PET-OMat-S+D3(BJ) (machine-learned potential) gives CsCaSb (space group P4/nmm, No. 129) a formation energy of -0.83 eV atom⁻¹.
r²SCAN gives sodium aluminate (space group P41212, No. 92) (T/K = 600) a phonon frequency at which cumulative κ_lat reaches 50% of the total of 70 1/cm and a phonon frequency at which cumulative κ_lat reaches 90% of the total of 419 1/cm.
r²SCAN predicts that Cs3RbPb5Po(CO3)4F4 (space group R3m, No. 160) has a theoretical E_g of 2.20 eV.
HSE06+SOC predicts that valence-band holes in Sn5TeS4 (space group C2/m, No. 12) has a peak τ-scaled power factor σS²/τ at 600 K under the constraint abs(S) ≥ 100 μV K⁻¹ of 14 ×10¹⁰ W/(m K² s).
MACE-MPA-0 (machine-learned potential) gives a neutral gallium interstitial in InGa7P2As6 (space group Cmm2, No. 35) (supercell size: 32 atoms, reference: pure elements) an E_f of 2.13 eV.
r²SCAN gives NaLa2InS5 (space group Cmc21, No. 36) a volume per atom of 23.3 Å³ per atom.
r²SCAN+rVV10 predicts that ZnSnSb2(110) [I-42d] on an AgGaTe2(110) [I-42d] substrate has a work of separation per unit interface area of 1.02 J m⁻², a shortest interatomic distance across the interface of 2.62 Å and a dipole at the interface of -0.08 eV.
HSE predicts that a neutral O vacancy in Rb2Zn2OS2 (space group C2/m) (28-atom cell, from the pure elements) has an E_f of 4.01 eV.